First-principles data

Within RPBE, the (001) surface of NpRu2Si2 in I4/mmm is found to have a ΔE_H (RPBE) of 0.22 eV, a RPBE Ead(CO) of -1.09 eV and a H adsorption energy minus CO adsorption energy (RPBE) of 1.30 eV.
Within RPBE, the (112) surface of tetragonal UCuAs2 (uranium copper arsenide) in P4/nmm is found to have a ΔE_H (RPBE) of -0.63 eV.
The (10-10) surface of BaPt in P63/mmc was studied in RPBE, where its ΔE_H (RPBE) equals -0.31 eV, its RPBE Ead(CO) equals -1.58 eV and its H adsorption energy minus CO adsorption energy (RPBE) equals 1.26 eV.
The (010) surface of NiIn4 in Cmmm was studied in RPBE (remark: relaxed again to a volume 9% larger than its try's), where its ΔE_H (RPBE) equals 0.39 eV, its RPBE Ead(CO) equals 0.01 eV and its H adsorption energy minus CO adsorption energy (RPBE) equals 0.39 eV.